Within HSE06+SOC, p-type conduction in Sr3BaSi2 in Pmc21, no. 26 is found to have a Seebeck coefficient (1e+18 cm⁻³ doping, 600 K) of 500 μV K⁻¹, a Seebeck coefficient (1e+19 cm⁻³ doping, 600 K) of 340 μV K⁻¹ and a Seebeck coefficient (1e+20 cm⁻³ doping, 600 K) of 168 μV K⁻¹.
Within r2SCAN+U, VCs2F6 in Cmcm, no. 63 is found to have a shear modulus G of 12.5 GPa, a Young's modulus of elasticity of 32.5 GPa, a Poisson coefficient of 0.30, a mass density of 4.35 g/cc, a bulk modulus −V(∂P/∂V) of 26.7 GPa and a universal elastic anisotropy (AU) of 0.27.
Within r2SCAN+rVV10 shifted to the HSE06 gap, LiAlBr4 in I-4 is found to have a long-wavelength refractive index of 1.74, an electronic contribution to the dielectric constant of 3.02, a refractive index n (λ = 589 nm) of 1.77, a long-wavelength birefringence of 0.001, a birefringence (λ = 589 nm) of 0.001 and a V-number of 38.
Within r2SCAN, a (100)-oriented C15 Pd2Ca surface (outermost layer half a layer of Pd, subsurface Ca) is found to have a surface energy per unit area of 1.29 J/m2.
Within r2SCAN shifted to the HSE06 gap, Cu3MgO6H6Cl2 in R-3m, no. 166 is found to have an ordinary index no at 589 nm (E ⊥ c) of 1.84 and a refractive index nc at 589 nm of 1.73.
Sr2RhPt in Amm2 was studied in r2SCAN, where its DOS at EF with SOC equals 0.62 per eV per atom.
GaIn3AsPSb2 in Cm, no. 8 was studied in r2SCAN, where its minimum optical phonon frequency ω_min at the Γ point (imaginary modes negative) equals 38.82 cm⁻¹.
Ti3ZrAs4 in P3m1, no. 156 was studied in PBEsol with the coupling to phonons, where its Sommerfeld coefficient equals 9.03 mJ/(mol K²).